| formula | symmetry | system | theory | remark | result |
|---|---|---|---|---|---|
| ordered Mg0.5Cd0.5Te | R3m | hole carriers | HSE06 with spin–orbit coupling | - | maximum PF/τ at 300 K with a Seebeck coefficient of at least 100 μV/K in magnitude 6.5 ×10¹⁰ W/(m K² s) |
| CaSnO3 | Pnma | CB electrons | HSE06 with spin–orbit coupling | - | maximum power factor divided by relaxation time at 300 K 2.6 ×10¹⁰ W/(m K² s); maximum power factor divided by relaxation time at 600 K 7.2 ×10¹⁰ W/(m K² s); maximum power factor divided by relaxation time at 900 K 13 ×10¹⁰ W/(m K² s) |
| chalcopyrite LiInTe2 | I-42d | holes | r²SCAN with spin–orbit coupling | - | maximum power factor divided by relaxation time at 300 K 6.8 ×10¹⁰ W/(m K² s); maximum power factor divided by relaxation time at 600 K 20 ×10¹⁰ W/(m K² s); maximum power factor divided by relaxation time at 900 K 35 ×10¹⁰ W/(m K² s) |
| orthorhombic SiP2 | Pbam | hole carriers | r²SCAN with spin–orbit coupling | - | maximum power factor divided by relaxation time at 300 K 7.9 ×10¹⁰ W/(m K² s); maximum power factor divided by relaxation time at 600 K 17 ×10¹⁰ W/(m K² s); maximum power factor divided by relaxation time at 900 K 27 ×10¹⁰ W/(m K² s) |
| SnS | P-1 | hole carriers | r²SCAN with spin–orbit coupling | The undoped crystal's own electrons and holes change the coefficient by 10 μV/K or more up to 10¹⁸ per cm³ at 900 K, and the second set's often at heavier doping and lower temperature too. Those values hang on the gap, and on giving electrons and holes the same relaxation time. r2SCAN usually makes a gap too narrow. HSE06 gives these bands a gap of 0.99 eV | maximum power factor divided by relaxation time at 300 K 7.2 ×10¹⁰ W/(m K² s); maximum power factor divided by relaxation time at 600 K 20 ×10¹⁰ W/(m K² s); maximum power factor divided by relaxation time at 900 K 33 ×10¹⁰ W/(m K² s) |
| Rb2Sr(SeO4)2 | R-3m | CB electrons | r²SCAN with spin–orbit coupling | - | maximum power factor divided by relaxation time at 300 K 3.0 ×10¹⁰ W/(m K² s); maximum power factor divided by relaxation time at 600 K 8.1 ×10¹⁰ W/(m K² s); maximum power factor divided by relaxation time at 900 K 14 ×10¹⁰ W/(m K² s) |
| ZnPSeS2 | C2/m | electrons | HSE06 with spin–orbit coupling | - | maximum PF/τ at 300 K with a Seebeck coefficient of at least 100 μV/K in magnitude 2.4 ×10¹⁰ W/(m K² s); maximum PF/τ at 600 K with a Seebeck coefficient of at least 100 μV/K in magnitude 36 ×10¹⁰ W/(m K² s) |
| Ca2Bi2Se5 | P-3m1 | CB electrons | HSE06 with spin–orbit coupling | - | maximum power factor divided by relaxation time at 300 K 2.0 ×10¹⁰ W/(m K² s); maximum power factor divided by relaxation time at 600 K 6.1 ×10¹⁰ W/(m K² s); maximum power factor divided by relaxation time at 900 K 11 ×10¹⁰ W/(m K² s) |